Calculations on MgTe3O8 in C2/c with r²SCAN yield an electron band mass of 0.54 m_e.
Calculations on BaCaMgSe3 in Cmcm with r2SCAN+rVV10 yield an electron band mass of 0.47 m_e.
Calculations on pyrochlore Sc2Si2O7 in Fd-3m with PBEsol yield an electron band mass of 1.71 m_e.
With mBJ, we obtain for BaSrZrMnO6 in F-43m (remark: not the ground state; doubtful) an electron band mass of 0.95 m_e.
Calculations on Cs3Tl(SeO4)2 in P-3m1 with r²SCAN yield an electron band mass of 0.58 m_e.
With PBEsol+D3, we obtain for zinc metasilicate in R32 ((0001) biaxial strain, ε = -0.5%) an electron band mass of 0.32 m_e.
With LDA+SOC, we obtain for cesium magnesium beryllium chloride (CsMgBeCl5) in P1 an electron band mass of 0.42 m_e.
Calculations on ordered Mg0.5Cd0.25Hg0.25Te in I-4 ((001) biaxial strain, ε = -3%) with PBEsol yield an electron band mass of 0.11 m_e.